Computed values

When Ag3RuCl6 (R3) is calculated with r²SCAN+rVV10, the cell volume V (hexagonal axes, 30 atoms) is 652.5 Å³ and the volume per atom is 21.75 Å³.
When Ga2AlAsS3 (Cm) is calculated with PBEsol, the cell volume V is 310.6 Å³, the number of atoms in the cell is 14 and the volume per atom is 22.18 Å³.
We ran r2SCAN on MgTa2N4 (Cmcm) and found that its cell volume V is 310.8 Å³ and its number of atoms in the cell is 28.
We ran r²SCAN-L on BaAg2SnSSe3 (Cm) and found that its cell volume (Z = 2) is 441.4 Å³.
When NaAlTe2 (I4/mcm) is calculated with r²SCAN+rVV10, the cell volume V (Z = 4) is 459.4 Å³ and the volume per atom is 28.71 Å³.
When Th8Co3IrSe4 (R-3m) is calculated with r²SCAN+rVV10, the cell volume V (hexagonal axes, Z = 3) is 1229 Å³.
When SnSbTe3 (P21/m) is calculated with r²SCAN+rVV10, the conventional cell volume is 324.8 Å³ and the number of atoms in the cell is 10.
We ran PET-MAD-S 1.6 (machine-learned potential) on AuInSe2 (P3m1) and found that its cell volume (4 atoms) is 112.3 Å³ and its volume per atom is 28.08 Å³.
When ScGaN2 (P3m1) is calculated with optB88-vdW, the cell volume V is 52.78 Å³ and the number of formula units Z is 1.
We ran vdW-DF3-opt2 on monteponite (CdO) and found that its unit cell volume is 106.3 Å³, its number of atoms in the cell is 8 and its volume per atom is 13.28 Å³.
When SnSi4C (Imm2) is calculated with LDA, the unit cell volume (Z = 2) is 216.2 Å³.
We ran r²SCAN+rVV10 on Zn(NO3)2 (R-3) and found that its volume of the unit cell (hexagonal axes) is 287.8 Å³ and its number of formula units Z is 3.